Crystal, Functional, Result, expt.
BN (0001) (P63/mmc)/ScNiSb (110) (F-43m) heterojunction, r2SCAN+rVV10 with HSE06 band edges, valence offset (film less substrate) -3.17 eV; conduction offset (film less substrate) 1.99 eV, -
Pnma Sr2Si(100) on Fd-3m Si(100), r2SCAN+rVV10 with HSE06 band edges, valence offset (film less substrate) 0.274 eV; conduction offset (film less substrate) -0.0502 eV, -
InN (11-20) (P63mc)/MnO2 (110) (P42/mnm) heterojunction, r2SCAN+rVV10 with HSE06 band edges, valence offset (film less substrate) 0.473 eV; conduction offset (film less substrate) -0.618 eV, -
Ba2NF (0001) (R-3m)/Zr2N2S (0001) (P63/mmc) heterojunction, r2SCAN+rVV10 with HSE06 band edges, valence offset (film less substrate) 0.66 eV; conduction offset (film less substrate) 1.06 eV, -
HfO2 (100) (P42/nmc)/CaTiO3 (010) (Pnma) heterojunction, r2SCAN+rVV10 with HSE06 band edges, valence offset (film less substrate) -0.402 eV; conduction offset (film less substrate) 1.98 eV, -
"P63/mmc InGaO3(0001) on Fm-3m SrTe(100), fit 2", r2SCAN+rVV10 with HSE06 band edges, valence offset (film less substrate) -3.75 eV; conduction offset (film less substrate) -2.65 eV, -
Ge (110) (Fd-3m)/GaP (110) (F-43m) heterojunction, HSE06, valence offset (film less substrate) 1.16 eV, "the interface of Ge with GaP: valence band offset = 0.8 eV (Ge's edge is the higher, (110) face, amorphous Ge on GaP(110), photoemission)"
SiSe2 (010) (Ibam)/PdSe2 (001) (Pbca) heterojunction, r2SCAN+rVV10 with HSE06 band edges, valence offset (film less substrate) -1.33 eV, -
BaSrTi2O6 (100) (I4mm) [perovskite (110)]/SiGe (110) (F-43m) heterojunction, r2SCAN+rVV10 with HSE06 band edges, valence offset (film less substrate) -3.15 eV; conduction offset (film less substrate) -0.853 eV, -
FeSi (110) (P213)/HfPdSn (110) (F-43m) heterojunction, r2SCAN+rVV10 with HSE06 band edges, valence offset (film less substrate) -0.21 eV; conduction offset (film less substrate) 0.66 eV, -
BiVO4 (010) (C2/c)/GeSe (001) (Pnma) heterojunction, r2SCAN+rVV10 with HSE06 band edges, valence offset (film less substrate) -2.50 eV, -
Pnna BiNbO4(010) on Fd-3m Si(110), r2SCAN+rVV10 with HSE06 band edges, valence offset (film less substrate) -2.93 eV, -
SrBi2Ta2O9 (100) (Cmc21)/Bi2TeO6 (010) (Cmce) heterojunction, r2SCAN+rVV10 with HSE06 band edges, valence offset (film less substrate) 0.12 eV; conduction offset (film less substrate) 0.89 eV, -
P21/c La2Si2O7(011) on P4/nmm BiOF(001), r2SCAN+rVV10 with HSE06 band edges, valence offset (film less substrate) 1.50 eV, -
Sb2AsS2 (20-1) (C2/m)/SiGe (110) (F-43m) heterojunction, r2SCAN+rVV10 with HSE06 band edges, valence offset (film less substrate) 0.41 eV; conduction offset (film less substrate) 0.01 eV, -
Fm-3m CeO2(110) on Pm-3m LaAlO3(110), r2SCAN+rVV10 with HSE06 band edges, valence offset (film less substrate) -0.44 eV; conduction offset (film less substrate) -1.83 eV, -
ThSe2 (001) (Pnma)/MoSe2 (0001) (P63/mmc) heterojunction, r2SCAN+rVV10 with HSE06 band edges, valence offset (film less substrate) 0.816 eV; conduction offset (film less substrate) 0.465 eV, -
BN (0001) (P63/mmc)/Si3N4 (10-10) (P63/m) heterojunction, r2SCAN+rVV10 with HSE06 band edges, valence offset (film less substrate) -0.60 eV; conduction offset (film less substrate) -0.88 eV, -
BaTiO3 (100) (P4mm)/Mg2NF (001) (I41/amd) heterojunction, r2SCAN+rVV10 with HSE06 band edges, valence offset (film less substrate) -0.684 eV; conduction offset (film less substrate) -1.07 eV, -
Zr3GeO8 (001) (I-42m)/GeAsSe (001) (Pnna) heterojunction, r2SCAN+rVV10 with HSE06 band edges, valence offset (film less substrate) -1.86 eV; conduction offset (film less substrate) 1.57 eV, -
P42/mmc PtS(112) on Cmc21 Zn2PN3(100), r2SCAN+rVV10 with HSE06 band edges, valence offset (film less substrate) 0.737 eV; conduction offset (film less substrate) -1.91 eV, -
MgPdF6 (0001) (R-3)/SrNiF6 (11-20) (R-3m) heterojunction, r2SCAN+rVV10 with HSE06 band edges, valence offset (film less substrate) 1.59 eV; conduction offset (film less substrate) 2.00 eV, -
CdAs2 (100) (I4122)/BN (0001) (P63/mmc) heterojunction, r2SCAN+rVV10 with HSE06 band edges, valence offset (film less substrate) 2.65 eV; conduction offset (film less substrate) -1.96 eV, -
SrTiO3 (110) (Pm-3m)/Bi2O2Se (103) (I4/mmm) heterojunction, r2SCAN+rVV10 with HSE06 band edges, valence offset (film less substrate) -1.68 eV, -